When ScAlCO (P63mc) is calculated with PBEsol on HSE06 bands + spin-orbit coupling, the μn (directional avg., T = 300 K) is 104.0 cm2/V·s, the basal-plane component of the electron mobility tensor at room temperature is 137.1 cm2/V·s, the electron mobility along the c axis at room temperature is 37.79 cm2/V·s, the Tr(μh)/3 at room temperature is 59.89 cm2/V·s, the hole mobility in the ab plane at room temperature is 80.16 cm2/V·s and the c-axis μp at room temperature is 19.35 cm2/V·s.
We ran r²SCAN shifted to the HSE06 gap on Am2Zr7O16 (R-3) and found that its RI (long-wavelength limit) is 2.46, its electronic part of the relative permittivity (εel) is 6.06, its n at 589 nm is 2.28, its birefringence in the long-wavelength limit is 0.087, its optical anisotropy Δn (589 nm) is 0.543 and its direct absorption onset at α = 1 μm⁻¹ is 1.42 eV.
When the calcium silver fluoride CaAgF4 (I4/mcm) (bands: r2scan) is calculated with r²SCAN, the bandwidth W of the frontier d manifold is 0.46 eV, the magnitude of the largest tight-binding hopping matrix element of the frontier d bands is 0.046 eV and the spread in frontier d-orbital energies εd is 0.00 eV.
When the barium gold bismuth oxide Ba5AuBi2O (P4/mmm) is calculated with r²SCAN+rVV10, the absolute value of eQV_zz/h at the oxygen nucleus is 3.51 MHz and the highest O NQR frequency is 1.05 MHz.
When CdSiP2 (I-42d) is calculated with GW (G0W0 from r²SCAN), the calculated electronic band gap is 2.17 eV. In the lab, CdSiP2 (I-42d) shows a band gap of 2.2 eV (chalcopyrite, 298 K).
When C6H16F2N4O2 (P1) is calculated with r²SCAN + spin-orbit coupling, the spin-splitting energy ΔE (VB) is 1 meV and the SOC-induced conduction-band spin splitting is 0.00 meV.
When the calcium vanadium oxide CaV4O9 (P4/n) is calculated with r²SCAN+U, the magnetic moment is 0.00 μB/atom.
When the lithium actinium arsenide Li3AcAs2 (P-3m1) is calculated with SevenNet-l3i5 (machine-learned potential), the minimum optical phonon frequency ω_min at the Γ point (imaginary modes negative) is 82.10 cm⁻¹.